According to MACE-MPA-0 (machine-learned potential), Li3Mg in I4/mmm, no. 139 has a conventional cell volume of 160.9 Å³ and a number of atoms in the cell of 8. According to r²SCAN, Sr2TeF2 in I4/mmm, no. 139 has a conventional cell volume (10 atoms) of 228.2 Å³. According to HISS, Fe3Ga2Si4 in Cmcm has a conventional cell volume of 426.5 Å³ and a number of atoms in the cell of 36. According to PBEsol, TaSi3CGe3 in R3m has a conventional cell volume (hexagonal axes) of 446.7 Å³ and a number of formula units Z of 3.